Computed values

Task: estimate the r2SCAN meta-GGA result for Cd6SO5 (R3).
Answer: unit cell volume (hexagonal axes) 635.1 Å³ and number of formula units Z 3

Task: estimate the DFT-LDA result for SnGeSb8Te14 (P2/m).
Answer: unit cell volume 735.5 Å³ and number of formula units Z 1

Task: estimate the DFT (PBE) result for Ga8As5Sb3 (Cm).
Answer: unit cell volume 834.0 Å³ and number of atoms in the cell 32

Task: estimate the r2SCAN meta-GGA result for D019 MoCo3 (P6_3/mmc).
Answer: unit cell volume (Z = 2) 92.24 Å³

Task: estimate the r²SCAN+U result for Ra2MnMoO6 (Fm-3m).
Answer: unit cell volume 574.8 Å³ and number of atoms in the cell 40

Task: estimate the DFT (PBEsol) result for YFeCoB2 (I-4m2).
Answer: unit cell volume 116.9 Å³, number of formula units Z 2 and volume per atom 11.69 Å³

Task: estimate the r2SCAN meta-GGA result for vacancy-ordered double perovskite cesium hexabromopalladate.
Answer: unit cell volume 1249 Å³, number of formula units Z 4 and volume per atom 34.70 Å³

Q: What does revPBE give for diyttrium carbide electride?
A: The unit cell volume (hexagonal axes) is 211.6 Å³ and the number of atoms in the cell is 9.

Task: estimate the DFT (PBEsol) result for Rh3Pt (I4/mmm).
Answer: unit cell volume (8 atoms) 111.0 Å³

Q: What does CHGNet 0.3.0+D3(BJ) (machine-learned potential) give for zinc tungstate (C2/c)?
A: The unit cell volume is 284.8 Å³ and the number of atoms in the cell is 24.

Task: estimate the r2SCAN meta-GGA result for Ti4SiN3 (R-3m).
Answer: unit cell volume (hexagonal axes, Z = 3) 264.1 Å³ and volume per atom 11.00 Å³

Q: What does PET-OMAD-S+D3(BJ) (machine-learned potential) give for GaAlSb2 (R3m)?
A: The unit cell volume (hexagonal axes) is 334.4 Å³ and the number of formula units Z is 3.

Task: estimate the DFT-LDA result for InGa3Sb4Se4 (Cm).
Answer: unit cell volume (24 atoms) 694.7 Å³

Task: estimate the r²SCAN+D3(BJ) result for SnTi2S2Se4 (C2).
Answer: unit cell volume 408.6 Å³ and number of formula units Z 2

Q: What does DFT (PBEsol) give for chalcopyrite copper gallium telluride?
A: The unit cell volume is 428.8 Å³ and the number of atoms in the cell is 16.

Q: What does MS2 give for tungsten?
A: The unit cell volume (2 atoms) is 31.24 Å³.

Task: estimate the DFT-LDA result for AlGaO3 (R-3).
Answer: unit cell volume (hexagonal axes, 30 atoms) 268.6 Å³

Task: estimate the WC result for Hf2CAl (Imm2).
Answer: unit cell volume 122.6 Å³ and number of atoms in the cell 8

Task: estimate the r²SCAN+D3(BJ) result for In2GaP2Sb (Imm2).
Answer: unit cell volume (12 atoms) 314.5 Å³ and volume per atom 26.21 Å³

Task: estimate the r2SCAN meta-GGA result for PaPtGa (F-43m).
Answer: unit cell volume (Z = 4) 271.2 Å³

Task: estimate the PET-OMat-S+D3(BJ) (machine-learned potential) result for C2H10N2OS3W (P2_1/c) (remark: doubtful: it relaxed to a cell whose proportions differ from the given one's by over 8%).
Answer: unit cell volume (Z = 4) 853.0 Å³

Q: What does r2SCAN meta-GGA give for MgNb2B6 (P6/mmm)?
A: The unit cell volume (9 atoms) is 84.33 Å³ and the volume per atom is 9.370 Å³.

Q: What does vdW-DF3-opt1 give for Rh2CuAl3 (P4/mmm)?
A: The unit cell volume is 78.77 Å³ and the number of formula units Z is 1.

Task: estimate the Stillinger-Weber (force field) result for Hg4CdSe4Te (Imm2).
Answer: unit cell volume 583.6 Å³ and number of formula units Z 2